r2SCAN with HSE06 band edges predicts that Ca on the Cu site (Ca_Cu) in CuCaN (P42/mmc) (under the most favorable growth conditions for the defect) (remark: further charges may be stable) has a formation energy with Fermi level at valence band top (charge 0) of 2.00 eV.